At the DFT-r2SCAN level, the (110) surface of zinc-blende BP in F-43m (9.6 Å film) shows a mean nearest-neighbour distance of 1.927 Å, a height difference between the highest and lowest nuclei in the film of 8.279 Å and a min. internuclear distance of 1.889 Å. According to DFT-r2SCAN, Pd3Sn in Fm-3m (on the lattice of Cu3Sn) has a mean nearest-neighbour distance of 2.636 Å and an avg. NN distance at the Pd site (8 neighbors) of 2.636 Å. According to DFT-r2SCAN, the (010) face of Sc6Te3SeS2 in C2/m (11.6 Å thin film) has a mean nearest-neighbour distance of 2.664 Å, a height difference between the highest and lowest nuclei in the film of 10.37 Å and a min. internuclear distance of 2.558 Å. At the rVV10 level, AsSCl in P-1 (lattice fixed to that of AsSBr) shows a mean nearest-neighbour distance of 2.412 Å and an avg. NN distance at the Cl site (3 neighbors) of 2.850 Å. At the DFT-r2SCAN level, the (100) face of Ti2WB2 in P4/mbm (6.0 Å thin film) shows a mean nearest-neighbour distance of 2.072 Å, a height difference between the highest and lowest nuclei in the film of 4.895 Å and a min. internuclear distance of 1.739 Å. According to DFT-r2SCAN, LiMgPtBi in F-43m (on the lattice of LiMgPtSb) has a mean nearest-neighbour distance of 2.806 Å and an avg. NN distance at the Bi site (8 neighbors) of 2.806 Å. At the DFT-PBEsol level, Sc6IrCo5 in Cmmm (uniaxial ε_[001] = +4.5%, ε⊥ = 0) shows a mean nearest-neighbour distance of 2.706 Å, a smallest first-neighbour distance of scandium of 2.701 Å and a first-shell Sc bond distance (max.) of 3.289 Å. At the DFT-r2SCAN level, the (010) face of Y2FeNiGe4 in Amm2 (8.2 Å thin film) shows a mean nearest-neighbour distance of 2.463 Å, a height difference between the highest and lowest nuclei in the film of 7.096 Å and a min. internuclear distance of 2.253 Å.